With DFT-r2SCAN, we obtain for YMgCuP$_2$ in #156 a constant-volume specific heat capacity at 298 K of 0.472 kJ/(kg K).
Calculations on Li5SbO5 in C2/m with r²SCAN+rVV10 yield an electron polaron level below the CBM of 1.39 eV, an energy gain on self-trapping of an excess electron of 0.08 eV and an E$_{ST}$ (electron localised on a metal or metalloid) of 0.08 eV.
With DFT-r2SCAN, we obtain for CoAl$_2$ in #70 (cell parameters taken from CoCd$_2$) a net magnetic moment μ of 0.42 μ_B/atom.
With DFT-HSE06, we obtain for Ba$_3$Se$_4$I$_2$ (11$\bar{1}$) in #15 (I termination above Ba, from the bulk band edges) a valence band maximum below the vacuum level of 5.26 eV.